First-principles data

crystal; space group; theory; remark; formation energy from the elements [eV/atom]
CsBa2Ta2O6(BO3); Pmc21, no. 26; r²SCAN; -; -3.0
magnesium copper zinc silicide MgCu2Zn3Si2; P3m1, no. 156; OFR2; doubtful: it includes the strain energy of another functional's geometry; 0.1
bismuth indium selenide Bi3InSe6; P21/m, no. 11; LDA; doubtful: it includes the strain energy of another functional's geometry; -0.3
Ta2Co2Zn intermetallic; P4/mbm, no. 127; r²SCAN; -; -0.1